First-principles data

* C4OZr8 (space group P-4m2): GGA-PBEsol volume of the unit cell (13 atoms) 200.3 Å³
* zirconium titanium antimonide ZrTiSb2 (space group R-3m): DFT-LDA cell volume (hexagonal axes) 262.6 Å³, number of atoms in the cell 12
* NSbTh (space group P4/nmm): r2SCAN meta-GGA unit cell volume 128.6 Å³, number of formula units Z 2, volume per atom 21.44 Å³
* α-F2HK (space group I4/mcm): HSE06+D3 volume of the unit cell 211.0 Å³, number of atoms in the cell 16
* Co3Mo2Si Laves phase: GGA-PBEsol cell volume V (Z = 2) 140.5 Å³
* Hg4MgSe2Te3 (space group I-4m2): SevenNet-0 (machine-learned potential) cell volume 672.3 Å³, number of formula units Z 2
* orthorhombic tridymite (O2Si) (space group C222_1): GGA-PBE unit cell volume 377.1 Å³, number of formula units Z 8
* GeO8Si2Sn (space group P1): r2SCAN meta-GGA conventional cell volume (12 atoms) 200.2 Å³
* MgSeSnTe (space group P-6m2): DFT-LDA conventional cell volume 276.5 Å³, number of formula units Z 2
* sodium lithium selenide Na3LiSe2 (space group P-4m2): BLYP unit cell volume 152.5 Å³, number of formula units Z 1
* zirconium osmium oxide Zr5Os3O (space group P6_3/mcm): r2SCAN meta-GGA unit cell volume (18 atoms) 307.6 Å³
* Bi2Mg4P2Pb (space group P4/mmm): rSCAN cell volume (Z = 1) 249.1 Å³